Computed values

- V2CsAsO8 (P-3, trigonal): r²SCAN shifted to the HSE06 gap long-wavelength refractive index 1.89, electronic contribution to the dielectric constant 3.57, optical constant n at 589 nm 1.94, long-wavelength birefringence 0.068, 589 nm birefringence 0.070, Abbe no. 25
- C6H6NO6PZn (P21/m, monoclinic): r²SCAN+rVV10 shifted to the HSE06 gap long-wavelength refractive index 1.70, electronic contribution to the dielectric constant 2.90, optical constant n at 589 nm 1.73, long-wavelength birefringence 0.277, 589 nm birefringence 0.309, Abbe no. 31
- dysprosium copper sulfide (DyCuS2) (Pnma, orthorhombic): r²SCAN shifted to the HSE06 gap long-wavelength refractive index 2.59, electronic contribution to the dielectric constant 6.72, optical constant n at 589 nm 2.80, long-wavelength birefringence 0.121, 589 nm birefringence 0.187, optical absorption edge at 1 μm⁻¹ (direct transitions only) 2.90 eV
- sodium iron iodide (NaFeI4) (I-4, tetragonal): r²SCAN+U+rVV10 shifted to the HSE06 gap long-wavelength refractive index 2.01, electronic contribution to the dielectric constant 4.05, optical constant n at 589 nm 2.29, long-wavelength birefringence 0.030, 589 nm birefringence 0.044, optical absorption edge at 1 μm⁻¹ (direct transitions only) 2.43 eV
- SmCs3P2S8 (P21/c, monoclinic): r²SCAN+rVV10 shifted to the HSE06 gap long-wavelength refractive index 2.09, electronic contribution to the dielectric constant 4.36, optical constant n at 589 nm 2.16, long-wavelength birefringence 0.056, 589 nm birefringence 0.069, Abbe no. 20
- barium cadmium uranium sulfide (Ba2CdUS6) (C2/m, monoclinic): r²SCAN+rVV10 shifted to the HSE06 gap long-wavelength refractive index 2.57, electronic contribution to the dielectric constant 6.59, optical constant n at 589 nm 2.92, long-wavelength birefringence 0.031, 589 nm birefringence 0.031, optical absorption edge at 1 μm⁻¹ (direct transitions only) 2.38 eV
- sodium palladium indium oxide (Na3PdIn2O6) (C2/m, monoclinic): r²SCAN shifted to the HSE06 gap long-wavelength refractive index 2.06, electronic contribution to the dielectric constant 4.23, optical constant n at 589 nm 2.20, long-wavelength birefringence 0.184, 589 nm birefringence 0.257, optical absorption edge at 1 μm⁻¹ (direct transitions only) 2.16 eV
- potassium gallium telluride (KGaTe3) (P1, triclinic): r²SCAN+rVV10 shifted to the HSE06 gap long-wavelength refractive index 2.56, electronic contribution to the dielectric constant 6.55, optical constant n at 589 nm 3.00, long-wavelength birefringence 0.425, 589 nm birefringence 0.668, optical absorption edge at 1 μm⁻¹ (direct transitions only) 2.18 eV
- orthorhombic carnegieite AlNaSiO4: r²SCAN shifted to the HSE06 gap long-wavelength refractive index 1.50, electronic contribution to the dielectric constant 2.25, optical constant n at 589 nm 1.51, long-wavelength birefringence 0.001, 589 nm birefringence 0.001, Abbe no. 75 [expt.: AlNaSiO4 (carnegieite): size of the birefringence = 0.004 (single crystal, at 589 nm); AlNaSiO4 (high carnegieite, cubic): refractive index = 1.51 (at 589 nm, high-temperature form)]
- sodium thorium titanium telluride (Na3ThTi2Te6) (C2/m, monoclinic): r²SCAN+rVV10 shifted to the HSE06 gap long-wavelength refractive index 3.06, electronic contribution to the dielectric constant 9.34, optical constant n at 589 nm 3.05, long-wavelength birefringence 0.797, 589 nm birefringence 0.466, optical absorption edge at 1 μm⁻¹ (direct transitions only) 0.96 eV
- lanthanum vanadium oxide (LaVO4) (P4/nbm, tetragonal): r²SCAN shifted to the HSE06 gap long-wavelength refractive index 2.15, electronic contribution to the dielectric constant 4.61, optical constant n at 589 nm 2.21, long-wavelength birefringence 0.104, 589 nm birefringence 0.117, Abbe no. 24
- potassium gadolinium sulfide (KGdS2) (R-3m, rhombohedral): r²SCAN+rVV10 shifted to the HSE06 gap long-wavelength refractive index 2.18, electronic contribution to the dielectric constant 4.76, optical constant n at 589 nm 2.29, long-wavelength birefringence 0.115, 589 nm birefringence 0.148, Abbe no. 14